Computed values

r2SCAN with HSE06 band edges gives an As atom occupying a Si lattice site in tetragonal Cd3SiO5 (P4/nmm, no. 129) a transition level above valence band (+1/0) of 2.50 eV and a transition level below conduction band (+1/0) of 0.02 eV.

HSE predicts that H in an interstitial position in monoclinic Zn2Sn2As3P (C2, no. 5) has a transition level above valence band (+1/0) of 0.97 eV and a transition level below conduction band (+1/0) of 0.00 eV.

HSE gives a Cd antisite on the Se site in tetragonal ordered Mg0.4Cd0.6Se (I-4m2, no. 119) (direct coordinates 0 0.5 0.25, Wyckoff symbol 2c) a transition level above valence band (+2/+1) of 1.61 eV, a transition level below conduction band (+2/+1) of 0.65 eV, a transition level above valence band (+1/0) of 1.75 eV and a transition level below conduction band (+1/0) of 0.50 eV.

HSE predicts that C on B's site next to interstitial H in h-BN (P63/mmc) has a transition level above valence band (+2/0) of 1.33 eV and a transition level below conduction band (+2/0) of 4.22 eV.

PBE0 gives La on Ca's site next to a vacancy of Ca in CaF2 (Fm-3m) (remark: the host may rearrange around La_Ca–v_Ca(+1)) a transition level above valence band (+1/0) of 1.62 eV.

HSE predicts that an O interstitial in triclinic SrSc2(SeO3)4 (P-1, no. 2) (remark: further charges may be stable) has a transition level above valence band (0/-2) of 3.38 eV and a transition level below conduction band (0/-2) of 2.24 eV.

r2SCAN with HSE06 band edges predicts that Si on As's site in CaGa2As2 (P63/mmc) has a transition level above valence band (0/-1) of 0.01 eV and a transition level below conduction band (0/-1) of 0.47 eV.

HSE gives interstitial H in alpha-GaPO4 (P3121) a transition level above valence band (+1/-1) of 4.59 eV and a transition level below conduction band (+1/-1) of 2.10 eV.